DFT results

Q: What does HSE06 with spin–orbit coupling give for electrons in SrYAgS3 (space group C2/m)?
A: The Seebeck coefficient at 900 K (doping 1e+18 per cm³) is -547 μV/K, the Seebeck coefficient at 900 K (doping 1e+19 per cm³) is -350 μV/K and the Seebeck coefficient at 900 K (doping 1e+20 per cm³) is -167 μV/K.

Task: estimate the HSE06 with spin–orbit coupling result for holes in La2Zr2O7 (space group Fd-3m).
Answer: Seebeck coefficient at 900 K (doping 1e+18 per cm³) 819 μV/K, Seebeck coefficient at 900 K (doping 1e+19 per cm³) 620 μV/K, Seebeck coefficient at 900 K (doping 1e+20 per cm³) 422 μV/K and Seebeck coefficient at 900 K (doping 1e+21 per cm³) 224 μV/K

Q: What does HSE06 with spin–orbit coupling give for electrons as charge carriers in ZnAuF5 (space group No. 2)?
A: The Seebeck coefficient at 900 K (doping 1e+18 per cm³) is -805 μV/K, the Seebeck coefficient at 900 K (doping 1e+19 per cm³) is -607 μV/K, the Seebeck coefficient at 900 K (doping 1e+20 per cm³) is -408 μV/K and the Seebeck coefficient at 900 K (doping 1e+21 per cm³) is -212 μV/K.

Q: What does r2SCAN with spin–orbit coupling give for valence-band holes in Ba3SrNb2O9 (space group No. 194)?
A: The Seebeck coefficient at 900 K (doping 1e+18 per cm³) is 778 μV/K, the Seebeck coefficient at 900 K (doping 1e+19 per cm³) is 580 μV/K, the Seebeck coefficient at 900 K (doping 1e+20 per cm³) is 383 μV/K and the Seebeck coefficient at 900 K (doping 1e+21 per cm³) is 195 μV/K.

Task: estimate the HSE06 result for electrons in Pr2O2S (space group P-3m1).
Answer: Seebeck coefficient at 900 K (doping 1e+18 per cm³) -645 μV/K, Seebeck coefficient at 900 K (doping 1e+19 per cm³) -447 μV/K, Seebeck coefficient at 900 K (doping 1e+20 per cm³) -255 μV/K and Seebeck coefficient at 900 K (doping 1e+21 per cm³) -104 μV/K